Calculated properties

K3Nd2AcTe6 (C2/m, No. 12) was studied in r²SCAN+rVV10, where its unit-cell volume equals 916.6 Å³, its number of atoms in the cell equals 24 and its volume per atom equals 38.19 Å³.

Within r2SCAN, BaAl2TiO6 (P4/mmm) is found to have a unit-cell volume of 102.7 Å³ and a number of formula units Z of 1.

Within PBEsol, trigonal Te (P3_221, No. 154) is found to have a unit-cell volume of 96.08 Å³ and a number of atoms in the cell of 3.

YScRh (P-62m, No. 189) was studied in r2SCAN, where its unit-cell volume (Z = 3) equals 197.5 Å³.

Within r²SCAN+rVV10, K3MnNp2Te6 (C2/m) is found to have a unit-cell volume of 834.0 Å³, a number of atoms in the cell of 24 and a volume per atom of 34.75 Å³.

Ra2AuAs (Fm-3m, No. 225) was studied in r²SCAN+rVV10, where its unit-cell volume (Z = 4) equals 535.5 Å³.

Within r2SCAN, NaLiMnSe2 (P3m1, No. 156) is found to have a unit-cell volume (Z = 1) of 108.7 Å³.

Within PBEsol, Mo6PtRh (Pm-3, No. 200) is found to have a unit-cell volume (Z = 1) of 120.9 Å³.

hexagonal diamond Sn (P63/mmc) was studied in PBEsol, where its unit-cell volume (4 atoms) equals 138.7 Å³.

Within r2SCAN, Ir2S3 (Pbcn, No. 60) is found to have a unit-cell volume of 316.0 Å³ and a number of formula units Z of 4.

Li2InGaSe2Te2 (P1, No. 1) was studied in HSE06, where its unit-cell volume equals 447.2 Å³, its number of formula units Z equals 2 and its volume per atom equals 27.95 Å³.

Within SevenNet-0 (machine-learned potential), GaB2NAs2 (P3m1, No. 156) is found to have a unit-cell volume (6 atoms) of 82.22 Å³ and a volume per atom of 13.70 Å³.

NiBi2PbO6 (R3, No. 146) was studied in MACE-MPA-0 (machine-learned potential), where its unit-cell volume (hexagonal axes, Z = 3) equals 426.8 Å³ and its volume per atom equals 14.23 Å³.

Within r2SCAN, Hf4GaSi (P4/mcc, No. 124) is found to have a unit-cell volume (12 atoms) of 228.6 Å³.

Within SevenNet-l3i5 (machine-learned potential), Na2Te (Pnma) is found to have a unit-cell volume (12 atoms) of 361.4 Å³.

Hf2Rh2In (P4/mbm, No. 127) was studied in r2SCAN, where its unit-cell volume (Z = 2) equals 183.5 Å³.

Rb2LiSb (Cmcm, No. 63) was studied in PBEsol, where its unit-cell volume (Z = 4) equals 611.8 Å³.

rutile NbO2 (P42/mnm) was studied in PBEsol, where its unit-cell volume (6 atoms) equals 69.83 Å³.

Within HSE06, BaZnP2Se6 (P312, No. 149) is found to have a unit-cell volume (Z = 1) of 291.0 Å³ and a volume per atom of 29.10 Å³.

Within PET-OMat-S (machine-learned potential), Sn3Ge2C (Imm2, No. 44) is found to have a unit-cell volume (Z = 2) of 295.3 Å³.

Within PET-OMAD-S (machine-learned potential), GaAl3N2P2 (P3m1) is found to have a unit-cell volume of 121.8 Å³ and a number of formula units Z of 1.

Cd3Cr9S16 (Cmc2_1, No. 36) was studied in r2SCAN, where its unit-cell volume (112 atoms) equals 2124 Å³ and its volume per atom equals 18.96 Å³.

CuNiCoS4 (Imma) was studied in r²SCAN+rVV10, where its unit-cell volume equals 421.1 Å³ and its number of atoms in the cell equals 28.

Within PBEsol, Pb2SnMg2S5 (R3m, No. 160) is found to have a unit-cell volume (hexagonal axes, Z = 3) of 660.8 Å³.